## WMoN₂ in No. 156
GGA-PBE results
unit cell volume: 47.51 Å³
number of atoms in the cell: 4

## calcium hafnate in No. 63
r²SCAN results
cell volume (20 atoms): 248.6 Å³
volume per atom: 12.43 Å³

## 1T-platinum diselenide
rev-vdW-DF2 results
volume of the conventional unit cell: 63.71 Å³
number of formula units Z: 1

## Mo₂IrRh in No. 65
DFT-LDA results
unit cell volume (8 atoms): 113.7 Å³

## cinnabar (mercury sulfide) in No. 154
HSE06+D3 results
unit cell volume (6 atoms): 138.2 Å³
volume per atom: 23.04 Å³

## Bi₂ThSe₅ in No. 164
r²SCAN+rVV10 results
unit-cell volume: 248.2 Å³
number of formula units Z: 1

## KLiZnTe₂ in No. 8
GGA-PBEsol results
volume of the conventional unit cell: 285.2 Å³
number of formula units Z: 2

## In₂AlP₃ in No. 119
PBE+D3 results
conventional cell volume (12 atoms): 288.8 Å³

## WMo6C7 in Cm
GGA-PBE results
volume of the conventional unit cell: 292.2 Å³
number of formula units Z: 2

## Zr₃Ti₂Ag in No. 123
MACE-MPA-0 (machine-learned potential) results
unit cell volume (Z = 1): 121.9 Å³
volume per atom: 20.31 Å³

## Al₃Ga₃PN₅ in No. 1
SevenNet-l3i5 (machine-learned potential) results
cell volume V: 148.3 Å³
number of formula units Z: 1

## plutonium monosilicide in No. 62
SevenNet-0 (machine-learned potential) results
unit cell volume (Z = 4): 178.9 Å³

## La₆In₂ON in No. 225
r²SCAN+rVV10 results
conventional cell volume (40 atoms): 1054 Å³

## Sb in Pm-3m
DFT-LDA results
volume of the unit cell (1 atom): 27.91 Å³

## wurtzite zinc sulphide in No. 186
CHGNet 0.3.0 (machine-learned potential) results
conventional cell volume: 81.13 Å³
number of formula units Z: 2
volume per atom: 20.28 Å³

## TmHI2 in P63/mmc
rev-vdW-DF2 results
volume of the conventional unit cell (Z = 2): 203.8 Å³